First-principles data

compound, symmetry, theory, volume at 300 K with vibrations by a learned potential [Å³ per atom]
Li3PdAg2, #164, "a learned potential, at 300 K with vibrations, on a structure that the potential relaxed and DFT didn't", 14.73
LaIr6CuGa9, #107, "a learned potential, at 300 K with vibrations, on a structure that the potential relaxed and DFT didn't", 15.40
LiPd2Ga3, #164, "a learned potential, at 300 K with vibrations, on a structure that the potential relaxed and DFT didn't", 14.47
Li4MnZr2Br12, Cmmm, "a learned potential, at 300 K with vibrations, on a structure that the potential relaxed and DFT didn't", 25.67
RbZr2P3O12, #198, "a learned potential, at 300 K with vibrations, on a structure that the potential relaxed and DFT didn't", 14.78